- Ti5Ta2Co2Zn (space group P4/mbm): DFT (r2SCAN) resistivity × MFP, worst axis 50.7 ×10⁻¹⁶ Ω m²
- KNaHgF6 (space group P312): SOGGA formation energy -1.71 eV atom⁻¹
- Cs2Ce(BO3)2 (space group R-3m): DFT (r2SCAN) average Bader volume per Cs atom 32.1 Å³, average Bader volume per Ce atom 15.9 Å³, average Bader volume per B atom 1.8 Å³, average Bader volume per O atom 16.8 Å³
- BiSb11Te12 (space group C2/m), two solute atoms far from each other: r²SCANh (remark: doubtful) calculated energy gap between occupied and unoccupied states 0.137 eV
- cubic titanium diphosphate (space group Pa-3): DFT (r2SCAN) electron effective mass 1.80 m_0
- Mg3ZnTe4 (space group P-43m), hole-type charge carriers: HSE06+SOC 900 K Seebeck coefficient when doped to 1e+18 carriers per cubic centimeter 676 uV/K, 900 K Seebeck coefficient when doped to 1e+19 carriers per cubic centimeter 478 uV/K, 900 K Seebeck coefficient when doped to 1e+20 carriers per cubic centimeter 284 uV/K, 900 K Seebeck coefficient when doped to 1e+21 carriers per cubic centimeter 120 uV/K
- anatase (titanium(IV) oxide), pair made of an interstitial H atom and Ti-site Mg: hybrid DFT (HSE06) net magnetic moment of the defect with charge -1 0 μB
- (100) Au3Cu surface (space group I4/mmm), 9.9 Å slab: hybrid DFT (HSE06) calculated bandgap energy 0.00 eV; vs lab value: bulk Au3Cu (ordered L1_2, Pm-3m): band gap = 0 eV (metallic, no gap)
- CeTaV2O6 (space group R3): hybrid DFT (HSE06) calculated bandgap energy 2.78 eV
- RbMoO2F3 (space group Imma): DFT (r2SCAN) V_zz(Rb) 4.27 ×10²¹ V/m², electric field gradient asymmetry η at the rubidium nucleus 0.51, absolute value of the nuclear quadrupole coupling constant of rubidium 13.8 MHz, Rb NQR frequency ν_NQR (highest line) 7.17 MHz, V_zz(Mo) -6.61 ×10²¹ V/m², electric field gradient asymmetry η at the molybdenum nucleus 0.30
- CaHfGeO5 (space group C2/c), electron carriers: r²SCAN+SOC 900 K Seebeck coefficient when doped to 1e+18 carriers per cubic centimeter -537 uV/K, 900 K Seebeck coefficient when doped to 1e+19 carriers per cubic centimeter -341 uV/K, 900 K Seebeck coefficient when doped to 1e+20 carriers per cubic centimeter -159 uV/K
- (10-1) InPSe2S2 surface (space group C2), terminated by half a layer of Se, with S beneath, from the bulk band edges: hybrid DFT (HSE06) surface EA 3.96 eV
- Ta5Pd (space group C2/m): hybrid DFT (HSE06) calculated bandgap energy 0.00 eV
- SrMg2H6 (space group P4/mmm), at 8 GPa: DFT (r2SCAN) (remark: doubtful: two programs disagree under PBEsol) frequency of the lowest Γ-point optical mode (negative values denote imaginary frequencies) 160.7 1/cm
- InGa4AlNSb5 (space group Cm): DFT (r2SCAN) formation energy -0.12 eV atom⁻¹
- Cs2Pa3NpO12 (space group R-3m): DFT (r2SCAN) average Bader charge of Cs 0.93 e, average Bader charge of Pa 3.00 e, average Bader charge of Np 2.97 e, average Bader charge of O -1.15 e
- MgGa2Te2Se2 (space group P1): r²SCAN+rVV10 shifted to the HSE06 gap principal refractive index at 589 nm (12° from a) 2.87, RI (λ = 589 nm, close to the ac-plane normal) 2.89, refractive index at 589 nm at 33° to the c axis 3.00
- NaZr2VF11 (space group C2/m): r²SCAN+U (remark: has imaginary modes) wavenumber of the most imaginary phonon mode -59 1/cm, phonon cut-off frequency ν_max 664 1/cm, maximum ω_LO(Γ) 664 1/cm
- β-Si3N4 (space group P63/m), B on Si's site next to a vacancy of N: PBE0 (remark: B_Si–v_N(-4) can rearrange into a lower defect; the host may rearrange around B_Si–v_N(-4); B_Si–v_N(-4) may not be converged) binding energy ((B_Si–V_N)^{4-} formed from B_Si^{-} + V_N^{3-}, positive = bound) -1.68 eV
- BiMg2IrO8 (space group Cmmm): DFT (r2SCAN) root mean square displacement (RMSD) of Ir along the crystallographic a axis at 298 K 0.061 Å, Ir rms displacement from equilibrium along b, ⟨u_b²⟩^(1/2), at 298 K 0.057 Å, rms displacement of Ir along c at 298 K 0.049 Å, root mean square displacement (RMSD) of O along the crystallographic a axis at 298 K 0.085 Å, O rms displacement from equilibrium along b, ⟨u_b²⟩^(1/2), at 298 K 0.091 Å, rms displacement of O along c at 298 K 0.073 Å
- Cs2PdH4 (space group P42/mnm), +3.6% uniaxial strain along [001]: DFT (PBEsol) frequency of the lowest Γ-point optical mode (negative values denote imaginary frequencies) 30.32 1/cm, average high-frequency dielectric constant 3.016, direction-averaged n(0) 1.737, double refraction (n_e − n_o) 0.026
- AlPSiS (space group P3m1), 2D slab, 2-layer-thick film: DFT-LDA cleavage energy E_cl 0.16 J/m²
- wurtzite AlN (space group P63mc), Ti on Al's site: r²SCAN with HSE06 band edges E(+/0) - E_VBM 3.90 eV, E_CBM - E(+/0) 1.70 eV, E(0/-) - E_VBM 5.02 eV, E_CBM - E(0/-) 0.58 eV
- Ca2Rh3NiGa4 (space group P-4m2), neutral Ga-site vacancy (site 2 of 3), 30-atom cell, μ_i = μ_i(pure element): DFT (r2SCAN) E_form 2.11 eV